First-principles data

tetragonal TiRuAgAl [I-4m2, tetragonal] by GGA-PBEsol -> E$_{form}$ -0.29 eV atom⁻¹
monoclinic Y$_{3}$Al$_{2}$Ge$_{4}$ [C2/m, monoclinic] by r²SCAN -> color coordinate L* 76, a* (CIELAB colour) -2, CIELAB b* 0.00, C* 2
rhombohedral Al$_{2}$(CN$_{2}$)$_{3}$ [R-3c, rhombohedral], Al vacancy, in equilibrium with the phases into which the crystal would decompose by r2SCAN with HSE06 band edges -> energy of defect formation with the Fermi level at the gap centre 4.53 eV
Ba3CuPu2O9 [C2/m] by r2SCAN shifted to the HSE06 gap -> RI (long-wavelength limit) 2.22, high-frequency dielectric constant 4.95, refractive index at a wavelength of 589 nm 2.33, Δn(λ → ∞) 0.036, birefringence at a wavelength of 589 nm 0.042, threshold energy for direct absorption of 1 per micrometer 2.91 eV
BaTh3As4 [P6_3/mmc] by r2SCAN+rVV10 -> magnetic moment per atom 0.00 μB per atom
rhombohedral SrNiCu$_{2}$Ga$_{4}$ [R-3m, rhombohedral] by r²SCAN -> reflectivity (450 nm) 50 %, reflectivity (550 nm) 47 %, reflectivity (633 nm) 56 %, reflectivity (650 nm) 58 %
WC-type tantalum arsenide by r2SCAN+rVV10 -> E$_{form}$ -0.66 eV atom⁻¹
hexagonal Ca$_{2}$Ag$_{3}$Al [P6$_{3}$/mmc, hexagonal] by r²SCAN -> g(E$_{F}$) 0.41 per eV per atom
tetragonal ordered Mg$_{0.25}$Hg$_{0.5}$Cd$_{0.25}$Te(110) slab [I-42m, tetragonal] by r2SCAN+rVV10 -> surface energy per unit area 0.33 J m-2
orthorhombic Na$_{2}$TbWO$_{4}$(PO$_{4}$) [Ibca, orthorhombic] by r²SCAN -> E$_{form}$ -2.76 eV atom⁻¹
monoclinic Tl$_{2}$CO$_{3}$ (thallium carbonate) [C2/m, monoclinic] by r2SCAN+rVV10 -> CB effective mass m$_{e}$* at 4° from the a* direction 1.2 m₀, electron effective mass perpendicular to that direction 0.47 m₀
HoCo2In [Pmma] by r²SCAN (remark: 4f moments left out) -> volume dependence of the magnetic moment, ∂ln m/∂ln V 0.53, K 99.0 GPa
rhombohedral Sc$_{2}$Hf$_{2}$N$_{3}$ [R-3m, rhombohedral] by r²SCAN -> E$_{form}$ -1.83 eV atom⁻¹
monoclinic NaSr$_{2}$AlP$_{3}$ [C2/m, monoclinic], at 600 K by r²SCAN -> frequency at which the normalised accumulated lattice thermal conductivity for 100 nm crystallites reaches 50% 42 cm⁻¹, frequency at which the normalised accumulated lattice thermal conductivity for 100 nm crystallites reaches 90% 218 cm⁻¹
monoclinic MgV$_{2}$O$_{6}$ (magnesium metavanadate) [C2/c, monoclinic], (110) surface, O (out of VO) termination above V (out of VO) and O by r²SCAN -> outward relaxation of surface O atoms relative to the slab center -0.06 angstrom
Ti$_{3}$Al(10-10) [P6$_{3}$/mmc] on CuSbS$_{2}$(001) [Pnma] by r2SCAN+rVV10 -> shortest interatomic distance across the interface 2.29 angstrom, interface dipole barrier -1.42 eV
monoclinic Cs$_{2}$Cu$_{2}$AuBr$_{6}$ [C2/m, monoclinic] by r2SCAN+rVV10 -> ⟨V$_{Bader}$⟩(Cs) 38.5 Å³, ⟨V$_{Bader}$⟩(Cu) 15.7 Å³, ⟨V$_{Bader}$⟩(Au) 23.3 Å³, ⟨V$_{Bader}$⟩(Br) 35.2 Å³
orthorhombic U$_{3}$Ni$_{4}$Si$_{4}$(001) slab [Immm, orthorhombic], Ni termination above Si and, on the other side, U termination above Si by r²SCAN -> mean surface excess energy per unit area 1.80 J m-2, average isotropic surface stress (positive = tensile) 0.2 N/m
trigonal SrLaAg$_{2}$P$_{2}$ [P-3m1, trigonal] by r²SCAN -> lowest ω$_{opt}$(Γ) (< 0 if imaginary) 85.16 cm⁻¹
monoclinic C$_{3}$H$_{5}$N$_{5}$O$_{2}$ [C2/c, monoclinic] by r2SCAN+rVV10 -> conduction-band effective mass along a 5.6 m₀, effective electron mass in the b direction 6.3 m₀
Fe3Ir2Pd [P4/mmm] by r2SCAN with spin–orbit coupling -> magnetic anisotropy constant K -4.41 MJ/m³, anisotropy energy E$_{ani}$ -0.74 meV per magnetic atom
tetragonal CaTiAl$_{4}$(001) slab [P4/nmm, tetragonal] by r²SCAN -> surface energy per unit area 0.50 J m-2
monoclinic KCuTiS$_{3}$ [P2$_{1}$/m, monoclinic] by r²SCAN -> energy separation between the two highest valence bands 0.25 eV
monoclinic yttrium oxide, Se-on-O substitution (site 5 of 5), 1 in 18 by r2SCAN+D3(BJ) (remark: doubtful: it includes the strain energy of another functional's geometry) -> substitution energy E$_{sub}$ 4.55 eV
La2RhIn4Ge2 [I4/mmm] by MACE-MPA-0 (machine-learned potential) -> bulk modulus 63 GPa
orthorhombic ordered Mg$_{0.5}$Hg$_{0.5}$Se [Pmn2$_{1}$, orthorhombic], negative charge carriers (e⁻) by r2SCAN with spin–orbit coupling -> maximum PF/τ at room temperature 1.4 ×10¹⁰ W/(m K² s), maximum PF/τ at 600 K 3.8 ×10¹⁰ W/(m K² s), maximum PF/τ at 900 K 6.9 ×10¹⁰ W/(m K² s)
cubic MoFe$_{4}$Pt [F-43m, cubic] by r²SCAN -> J$_{s}$ 1.29 T, P(E$_{F}$) -25 %
cubic Ra$_{2}$TaMoO$_{6}$ [Fm-3m, cubic] by r2SCAN+U -> energy above the convex hull 0.0 meV atom⁻¹, density 9.50 g/cm³, energy of formation including the spin-orbit interaction -3.011 eV atom⁻¹
orthorhombic La$_{2}$RhAl [Amm2, orthorhombic] by r²SCAN -> free-carrier plasma frequency 3.22 eV, root mean square (RMS) electron velocity on the Fermi surface 3.51 ×10⁵ m/s, λ × ρ$_{0}$ 18.5 ×10⁻¹⁶ Ω m², ω$_{p}$,min 2.99 eV, maximum plasma frequency 3.38 eV, figure of merit ρλ along the optimal transport axis 17.4 ×10⁻¹⁶ Ω m²
trigonal Hf$_{6}$PbAs$_{2}$ [P3, trigonal] by SOGGA -> density of states N(E) averaged over approximately E$_{F}$ ± 0.4 eV 0.527 states/eV per atom
CsNbCl6 [C2/c] by HSE06 -> theoretical direct band gap 3.41 eV, theoretical fundamental gap including spin–orbit effects 3.38 eV
P-3m1 CaMg2Sb2(0001) on R3m InSe(0001) by r2SCAN+rVV10 with HSE06 band edges -> VBO (film − the substrate) 1.57 eV, CBO (film − the substrate) 1.62 eV